## BaSb₂ (P2₁/m, No. 11)
PBE results
unit cell volume: 649.6 Å³
number of atoms in the cell: 18

## WCu₆Ti₅ (Cmmm, No. 65)
r2SCAN results
conventional cell volume (Z = 2): 339.2 Å³

## Pt3PbSn5 (Imm2)
PBEsol results
cell volume (18 atoms): 411.5 Å³

## ZrRuP (Pnma)
SevenNet-0 (machine-learned potential) results
unit cell volume (12 atoms): 185.9 Å³
volume per atom: 15.49 Å³

## bcc Li
TPSS results
cell volume (2 atoms): 41.21 Å³

## Bi3Fe2SbO10 (Pnnm)
r²SCAN+U+rVV10 results
volume of the conventional unit cell: 846.1 Å³
number of formula units Z: 4

## MoSSe (Cm)
r²SCAN+rVV10 results
unit-cell volume: 232.3 Å³
number of atoms in the cell: 12

## Hf₃Co₂Si₃ (Cmcm, No. 63)
HSE06 results
cell volume (Z = 4): 478.4 Å³

## PrFe₄P₁₂ (Im3̄, No. 204)
r²SCAN+D4 results
unit cell volume (34 atoms): 469.5 Å³

## SrNbSbO₆ (Cm, No. 8)
PBEsol results
unit cell volume: 265.6 Å³
number of formula units Z: 2
volume per atom: 14.75 Å³

## Ti₃AlB (Pm3̄m, No. 221)
PBEsol results
conventional cell volume: 75.74 Å³
number of formula units Z: 1
volume per atom: 15.15 Å³

## SrNiAuZn₂ (Cmcm, No. 63)
AM05 results
unit cell volume (20 atoms): 380.1 Å³
volume per atom: 19.00 Å³